Simulation summary

Task: estimate the rev-vdW-DF2 result for CoI3 (C2/m, monoclinic) (+0.8% strain applied along the [010] axis) (remark: doubtful).
Answer: mean electron effective mass 1.10 electron masses

Q: What does r2SCAN+rVV10 give for Pm-3m LiTl(100) on P21/c ZrO2(11-1) (remark: this method failed a lab check: work of separation)?
A: The work of separation is 1.11 J/m².

Q: What does GW (G0W0@r2SCAN) give for Ca4As2S (I-42d, tetragonal)?
A: The computed least direct gap is 2.96 eV, the quasiparticle weight at valence top is 0.77, the quasiparticle weight at conduction bottom is 0.78, the computed band gap with spin-orbit coupling is 2.90 eV and the computed least direct gap with spin-orbit coupling is 2.90 eV.

Q: What does LDA give for ThBi (R-3m, rhombohedral) (-1% strain applied along the [0001] axis)?
A: The density of states within about 0.2 eV of the Fermi level is 1.113 states/eV per atom and the mean Fermi velocity is 5.168 10⁵ m/s.

Q: What does LC-ωPBE give for cubic spinel cadmium indate (r2SCAN-optimized structure)?
A: The computed least direct gap is 7.91 eV.

Q: What does r2SCAN+rVV10 give for C15H16N4O (P-1, triclinic)?
A: The volume is 9 Å³ per atom.

Task: estimate the r2SCAN result for Mg4Cd2N (I4_1/amd, tetragonal).
Answer: net magnetic moment 0.0 μB per atom

Q: What does r2SCAN+rVV10 give for VHTeSe (R3m)?
A: The distance to the next valence band is 0.20 eV.

Task: estimate the r2SCAN+U result for MnHfO3 (R-3, rhombohedral) (temp. 300 K).
Answer: lattice thermal conductivity (a) 6.9 W/(m K), lattice thermal conductivity (b) 6.9 W/(m K) and lattice thermal conductivity (c) 5.7 W/(m K)

Task: estimate the r2SCAN result for BeZn3Se4 (Pm).
Answer: lattice constant a 6.432 Å, lattice constant b 3.904 Å, lattice constant c 6.784 Å, density 5.079 g/cm³, mean distance to the nearest neighbour 2.349 Å and β of the conventional cell 90.03 °

Q: What does PET-OMat-S (machine-learned potential) give for ZnPbBi2 (P4/mmm)?
A: The elastic constant C11 is 48.60 GPa, the elastic constant C12 is 55.27 GPa, the elastic constant C13 is 33.01 GPa, the elastic constant C33 is 75.43 GPa, the elastic constant C44 is 2.03 GPa and the highest zone-centre vibration of the computed cell is 90.31 cm⁻¹.

Q: What does PBEsol give for NbSb6O12 (R-3, rhombohedral) (in the NbBi6O12 lattice)?
A: The density of states within about 0.4 eV of the Fermi level is 0.340 states/eV per atom.

Q: What does r2SCAN give for Sn3CdS4 (Pm-3m, cubic) ((001) plane strained biaxially by -0.8%)?
A: The computed band gap is 0.0 eV.

Task: estimate the r2SCAN result for Cr3Ir5 (Amm2, orthorhombic).
Answer: log moment slope with log volume 2.18 and hydrostatic bulk modulus 259 GPa

Q: What does r2SCAN+U give for BiMn2PaO8 (I-4m2, tetragonal)?
A: The sizes of spin moments (with spin-orbit coupling, Mn) is 2.43 μB.

Task: estimate the MACE-MPA-0 (machine-learned potential) result for BaSr2CaPd (P4/mmm, tetragonal).
Answer: lowest optical phonon at the zone centre (negative if imaginary) 25.34 cm⁻¹

Task: estimate the r2SCAN with HSE06 band edges result for a carbon substitutional on arsenic (CAs) in monoclinic zinc diarsenide (4e site, x = 0.07, y = 0.74, z = 0.89, in the growth limit that most favours the defect).
Answer: formation energy with Fermi level at valence band top (charge 0) 2.57 eV and formation energy with Fermi level at valence band top (charge -1) 2.64 eV

Task: estimate the r2SCAN result for LaInTeO6 (P312, trigonal).
Answer: elastic constant (C11) 240 GPa, elastic constant (C12) 128 GPa, elastic constant (C13) 91.4 GPa, elastic constant (C33) 153 GPa, elastic constant (C44) 57.8 GPa and elastic constant (C15) -17.9 GPa

Task: estimate the MS1 result for Li2BaCaAs2 (P-3m1, trigonal).
Answer: formation energy -1.1 eV per atom

Q: What does r2SCAN give for Sc4RhAgAu2 (R-3m, rhombohedral)?
A: The plasma frequency is 4.92 eV, the rms Fermi velocity is 4.99 ×10⁵ m/s, the resistivity times mean free path is 10.9 ×10⁻¹⁶ Ω m², the lowest plasma frequency is 4.57 eV, the highest plasma frequency is 5.08 eV and the resistivity times mean free path along best axis is 10.2 ×10⁻¹⁶ Ω m².

Q: What does r2SCAN give for Zr2TiNbO (P4/mmm, tetragonal)?
A: The mean Bader charge (Zr) is 0.90 e, the mean Bader charge (Ti) is 0.78 e, the mean Bader charge (Nb) is -1.07 e and the mean Bader charge (O) is -1.52 e.

Q: What does r2SCAN give for Mg6AuZn2 (P-3m1, trigonal)?
A: The field gradient Vzz (Zn) is 0.38 ×10²¹ V/m², the field gradient's asymmetry (Zn) is 0.00, the quadrupole coupling size (Zn) is 1.13 MHz and the highest NQR line (Zn) is 0.339 MHz.

Task: estimate the HSE06 result for the boron–boron complex (BSi–BSi) in quartz (silicon dioxide) (P3_221, trigonal) (remark: the host may rearrange around B_Si–B_Si(0)).
Answer: net spin moment (charge 0) 0 μB

Q: What does a dielectric-dependent hybrid+SOC give for Ba0.5Sr0.5Hf0.75Sn0.25O3/La0.5Bi0.5LuO3 on Ba0.5Sr0.5Hf0.75Sn0.25O3(001)?
A: The hole barrier from the first layer into the second is -1.364 eV, the computed first layer's gap is 6.441 eV and the computed second layer's gap is 3.948 eV.

Task: estimate the r2SCAN result for LaCuIn5 (P4/mmm).
Answer: shear modulus 23.3 GPa, Young's modulus 61.7 GPa, Poisson ratio 0.33, density 7.52 g/cm³, hydrostatic bulk modulus 59.0 GPa and universal anisotropy index 0.63

Task: estimate the HSE06 result for Ta2Mn (P2_1/m, monoclinic).
Answer: bulk modulus 219 GPa

Q: What does r2SCAN+rVV10 and r2SCAN give for MgHg2CdTe4 (I-42m, tetragonal)?
A: The largest longitudinal e is 0.12 C/m², the largest longitudinal d is 3.1 pC/N, the largest shear d is 6.5 pC/N, the size of hydrostatic d is 0.0 pC/N, the largest longitudinal g is 23.5 mV m/N and the largest thickness coupling k2 is 0.2 %.

Q: What does r2SCAN give for ZrFe4In (F-43m)?
A: The electrons per atom (filled shells, In 5p) is 2.7 and the band centre from the Fermi level (filled shells, In 5p) is -3.25 eV.

Q: What does r2SCAN+U+rVV10 give for CuZrI6 (C2, monoclinic)?
A: The sizes of spin moments (with spin-orbit coupling, Cu) is 0.24 μB.

Q: What does r2SCAN give for the interface between crystalline ScVC2 and ZrO2, with 2 interfacial O atoms per nm² (remark: a learned potential made the glass; this method failed its lab check)?
A: The effective work function is 3.547 eV.

Q: What does r2SCAN give for Ca2PdO4 (Pbam, orthorhombic)?
A: The electron Frohlich coupling is 1.82, the electron polaron binding is 111 meV, the electron polaron mass is 1.9 m_e, the hole Frohlich coupling is 2.07, the hole polaron binding is 127 meV and the hole polaron mass is 2.8 m_e.

Q: What does r2SCAN give for RbCr5S8 (C2/m)?
A: The mean on site force constant (Rb) is 25 N/m, the mean on site force constant (Cr) is 185 N/m and the mean on site force constant (S) is 144 N/m.